SevenNet-0 (machine-learned potential) predicts that ZrPtGe (P63mc) has a unit cell volume of 108.8 Å³ and a number of formula units Z of 2.
PET-MAD-S 1.6 (machine-learned potential) gives Ta4GaTe4Se4 (F-43m) a unit cell volume of 1330 Å³ and a number of formula units Z of 4.
MS2 gives scheelite-type BaWO4 (I41/a) a unit cell volume (Z = 4) of 402.7 Å³.
HSE06 predicts that KHBr2 (R-3m) has a unit cell volume (hexagonal axes, 12 atoms) of 448.6 Å³.
r2SCAN gives carborundum (Pmm2) a unit cell volume of 85.24 Å³ and a number of atoms in the cell of 8.
r2SCAN+rVV10 predicts that Y2Sc2GaN5 (Immm) has a unit cell volume of 247.9 Å³ and a number of atoms in the cell of 20.
PBEsol gives LiLa2CuO2S2 (P-4m2) a unit cell volume of 131.8 Å³ and a number of formula units Z of 1.
LDA predicts that NbRu2Al (P4/mmm) has a unit cell volume of 56.25 Å³, a number of atoms in the cell of 4 and a volume per atom of 14.06 Å³.
r2SCAN+rVV10 gives In7SbSe20 (Cm) a unit cell volume (Z = 2) of 1573 Å³ and a volume per atom of 28.09 Å³.
PBEsol gives MoZn3 (Pm-3m) a unit cell volume (Z = 1) of 55.26 Å³ and a volume per atom of 13.81 Å³.
r2SCAN+D3(BJ)-ATM gives MgSc2O4 (Imma) a unit cell volume of 327.3 Å³, a number of formula units Z of 4 and a volume per atom of 11.69 Å³.
r2SCAN+U predicts that BaMnTaO5 (P4/mmm) has a unit cell volume (16 atoms) of 261.4 Å³.